First-principles data

Crystal & Space group & Case & Theory & Remark & Result \\
\hline
Ni2InGa2 & P-3m1 & - & mBEEF & - & electronic density of states near the Fermi level (within about 0.2 eV) 0.305 states/eV per atom \\
Al1 Pd2 & C2/m & - & PBEsol & - & electronic density of states near the Fermi level (within about 0.2 eV) 0.370 states/eV per atom \\
C4 Hf1 Nb1 Ti2 & P4mm & - & r²SCAN+SOC & - & electronic density of states near the Fermi level (within about 0.2 eV) 0.225 states/eV per atom \\
Sn2 V2 Y1 & I4/mmm & - & LDA & - & electronic density of states near the Fermi level (within about 0.2 eV) 0.511 states/eV per atom \\
InBi & P4/nmm & -2.4% biaxial strain in the (100) plane & MS0 & doubtful & electronic density of states near the Fermi level (within about 0.2 eV) 0.249 states/eV per atom; ⟨v_F⟩ 6.938 10⁵ m/s; energy difference ΔE with respect to the unstrained lattice 6.488 meV atom⁻¹ \\
Pd6 Sc1 Zr1 & P4/mmm & - & r²SCAN & - & electronic density of states near the Fermi level (within about 0.2 eV) 0.253 states/eV per atom \\
diiron triselenide & R-3 & - & PBEsol+SOC & - & electronic density of states near the Fermi level (within about 0.2 eV) 1.113 states/eV per atom; largest on-site spin moment 1.473 μB; maximum absolute local orbital moment 0.091 μB \\
Al3 Au2 & P-3m1 & - & r²SCAN+D3(BJ)+SOC & - & electronic density of states near the Fermi level (within about 0.2 eV) 0.259 states/eV per atom \\
Co5 Ir1 & C2/m & - & vdW-DF-cx & - & electronic density of states near the Fermi level (within about 0.2 eV) 1.382 states/eV per atom; spin polarization near the Fermi level -34.40 %; largest on-site spin moment 1.569 μB \\
NaFeP & P4/nmm & at 4.5 GPa & r²SCAN & - & electronic density of states near the Fermi level (within about 0.2 eV) 0.373 states/eV per atom \\
C2 Nb4 P1 Sn1 & P-6m2 & - & HISS & - & electronic density of states near the Fermi level (within about 0.2 eV) 0.326 states/eV per atom \\
Ru2AgSn4 & R-3m & - & PBEsol & - & electronic density of states near the Fermi level (within about 0.2 eV) 0.584 states/eV per atom \\